At the r2SCAN level, MoB-type WB shows a heat of formation of -0.38 eV atom⁻¹. Experimentally, it has a formation enthalpy of -71.1 kJ/mol (tetragonal, 298 K).
At the r2SCAN level, InAl2GaSb4 [I-4] (remark: doubtful) shows a CBM effective mass of 0.16 m0.
According to DD-r2SCANH with spin-orbit coupling, Cs4Fe3AuAl3H18 [P-1] has a calculated E_gap of 4.22 eV.
According to r2SCAN+U, MnO [Pm-3n] has a K0 of 96 GPa. Experiment gives MnO (manganosite, Fm-3m) a bulk modulus of 152.1 GPa (single crystal, 298 K, adiabatic).
At the r2SCAN+rVV10 level, Cd2GeSiAs4 [I-4] shows a heat of formation of -0.16 eV atom⁻¹.
At the PBEsol level, PdSiTe [Pca21] (remark: without LO-TO splitting) shows a top zone-centre optical mode of 341 1/cm.
According to r2SCAN+U, EuCr2(P2O7)2 [P-1] has a calculated E_gap of 0.00 eV.
According to r2SCAN, a Mg9In14GeS32(01-12) slab [R3m] (remark: may be polar) has a surface energy of 0.60 J/m2.
According to r2SCAN + SOC, KBa2AcO4 [P2/m] has a r²SCAN energy gap with spin-orbit interaction of 2.17 eV.
According to PBEsol, Rb2Ra2S2O [Cm] has a CBM effective mass of 0.36 m0.
At the r2SCAN+U and HSE06 level, Co4B6O13 [I-43m] shows an optical dielectric constant of 3.18, an ionic dielectric constant of 3.80, a refractive index of 1.78, a n_max − n_min of 0.000, a normal-incidence reflectivity from ε∞ of 0.079 and an αe of 21.1 Å³ per formula unit.
At the r2SCAN level, VPt2Ag [P4/mmm] shows a size of the spin moment per vanadium atom with spin-orbit interaction included of 1.25 μB.
According to r2SCAN+rVV10, CrB4(001) on NdBO3(011) has a shortest nearest-neighbor distance across the interface of 2.11 angstrom and a potential step due to the interface dipole of 1.62 eV.
At the r2SCAN level, La2GaAl3 [Fmmm] shows an elastic modulus c44 of 52.7 GPa, an elastic modulus c55 of 58.3 GPa and an elastic modulus c66 of 52.8 GPa.
According to r2SCAN, Ba3Au8 [Immm] has a D(EF) of 0.27 per eV per atom.
At the r2SCAN level, SrB4O7 [Pmn21] shows a first moment of the normalized strontium partial phonon density of states of 131 1/cm, a first moment of the normalized boron partial phonon density of states of 847 1/cm and a first moment of the normalized oxygen partial phonon density of states of 603 1/cm.